## V6Mo3Cr (space group P21/m)
r²SCAN results
resistivity × MFP, worst axis: 11.8 ×10⁻¹⁶ Ω m²
charge-current spin polarization P_j: 18 %

## Sc₃NiGa₃ (space group C2/m, no. 12)
r²SCAN results
resistivity × MFP, worst axis: 49.0 ×10⁻¹⁶ Ω m²

## Y₂NiIr (space group Amm2, no. 38)
r²SCAN results
resistivity × MFP, worst axis: 24.3 ×10⁻¹⁶ Ω m²

## YPt₂Sn₂ (space group P4/nmm, no. 129)
r²SCAN results
resistivity × MFP, worst axis: 15.1 ×10⁻¹⁶ Ω m²

## UGe2 (space group Cmmm)
r²SCAN results
resistivity × MFP, worst axis: 32.2 ×10⁻¹⁶ Ω m²

## MgNi₉Ge₂ (space group P4/mmm, no. 123)
r²SCAN results
resistivity × MFP, worst axis: 21.1 ×10⁻¹⁶ Ω m²
charge-current spin polarization P_j: 17 %

## Mg₄NiAg₃ (space group P4/mmm, no. 123)
r²SCAN results
resistivity × MFP, worst axis: 11.5 ×10⁻¹⁶ Ω m²

## Ca₄Au₅Zn₂ (space group P2/m, no. 10)
r²SCAN results
resistivity × MFP, worst axis: 21.0 ×10⁻¹⁶ Ω m²

## Ba3YAl8 (space group R3m)
r²SCAN results
resistivity × MFP, worst axis: 23.9 ×10⁻¹⁶ Ω m²

## Y₃Ni₂Ga₇ (space group Cmmm, no. 65)
r²SCAN results
resistivity × MFP, worst axis: 38.0 ×10⁻¹⁶ Ω m²

## CoNi4Pd3 (space group I4/mmm)
r²SCAN results
resistivity × MFP, worst axis: 9.43 ×10⁻¹⁶ Ω m²
charge-current spin polarization P_j: 24 %

## Mg₂GaAs (space group Cm, no. 8)
r²SCAN results
resistivity × MFP, worst axis: 186 ×10⁻¹⁶ Ω m²

## La4ZrAs5 (space group I4)
r²SCAN+rVV10 results
resistivity × MFP, worst axis: 41.0 ×10⁻¹⁶ Ω m²

## VCr₂Ge (space group Ama2, no. 40)
r²SCAN results
resistivity × MFP, worst axis: 31.4 ×10⁻¹⁶ Ω m²
charge-current spin polarization P_j: 6 %

## Pd₆ZnAl₃ (space group P2₁/m, no. 11)
r²SCAN results
resistivity × MFP, worst axis: 22.9 ×10⁻¹⁶ Ω m²

## Cu₃AuGe (space group Cmcm, no. 63)
r²SCAN results
resistivity × MFP, worst axis: 12.6 ×10⁻¹⁶ Ω m²

## Ti6WRh5 (space group Cmmm)
r²SCAN results
resistivity × MFP, worst axis: 12.9 ×10⁻¹⁶ Ω m²

## LaRu2Al10 (space group Cmcm)
r²SCAN results
resistivity × MFP, worst axis: 45.7 ×10⁻¹⁶ Ω m²

## Sr₃Mg₃Al₈ (space group Immm, no. 71)
r²SCAN results
resistivity × MFP, worst axis: 47.4 ×10⁻¹⁶ Ω m²

## Pd₂Ag₅ (space group C2/c, no. 15)
r²SCAN results
resistivity × MFP, worst axis: 14.2 ×10⁻¹⁶ Ω m²

## FeNi (space group C2/m)
r²SCAN results
resistivity × MFP, worst axis: 14.4 ×10⁻¹⁶ Ω m²
charge-current spin polarization P_j: 50 %

## NiAs-type BeTe (space group P63/mmc)
r²SCAN results
resistivity × MFP, worst axis: 68.4 ×10⁻¹⁶ Ω m²

## Ti₃TaNb₄ (space group Immm, no. 71)
r²SCAN results
resistivity × MFP, worst axis: 11.2 ×10⁻¹⁶ Ω m²
charge-current spin polarization P_j: 19 %

## La₃YAu₂ (space group Pmc2₁, no. 26)
r²SCAN results
resistivity × MFP, worst axis: 42.2 ×10⁻¹⁶ Ω m²

## MgNiZn₄ (space group Pmma, no. 51)
r²SCAN results
resistivity × MFP, worst axis: 12.3 ×10⁻¹⁶ Ω m²

## Ta₂PtC (space group R3̄m, no. 166)
r²SCAN results
resistivity × MFP, worst axis: 25.3 ×10⁻¹⁶ Ω m²

## Ca₃MnN₄ (space group Pmn2₁, no. 31)
r²SCAN results
resistivity × MFP, worst axis: 172 ×10⁻¹⁶ Ω m²
charge-current spin polarization P_j: 100 %

## VAgAu6 (space group P4/mmm)
r²SCAN results
resistivity × MFP, worst axis: 36.0 ×10⁻¹⁶ Ω m²

## Sr₂Zn₃Ga₄Ge (space group P4̄m2, no. 115)
r²SCAN results
resistivity × MFP, worst axis: 37.1 ×10⁻¹⁶ Ω m²

## LaAlSi₂ (space group P3̄m1, no. 164)
r²SCAN results
resistivity × MFP, worst axis: 138 ×10⁻¹⁶ Ω m²

## Ti2Nb3Mo2 (space group C2/m)
r²SCAN results
resistivity × MFP, worst axis: 14.1 ×10⁻¹⁶ Ω m²

## VW₂ (space group I4/mmm, no. 139)
r²SCAN results
resistivity × MFP, worst axis: 9.82 ×10⁻¹⁶ Ω m²